{"compound": "LaPuZn2Sb2O2", "space_group": "#99", "system": "121Sb Mössbauer parameters", "method": "r2SCAN meta-GGA", "mean isomer shift δ with respect to InSb [mm/s]": 0.80}
{"compound": "Sb2O2S", "space_group": "#11", "system": "121Sb Mössbauer parameters", "method": "r2SCAN+rVV10", "mean isomer shift δ with respect to InSb [mm/s]": -4.15}
{"compound": "RbK3Au2Sb2", "space_group": "#6", "system": "121Sb Mössbauer parameters", "method": "r2SCAN+rVV10", "mean isomer shift δ with respect to InSb [mm/s]": 1.03}
{"compound": "Sb2O(SO4)(TeO3)", "space_group": "#2", "system": "121Sb Mössbauer parameters", "method": "r2SCAN meta-GGA", "mean isomer shift δ with respect to InSb [mm/s]": -5.17}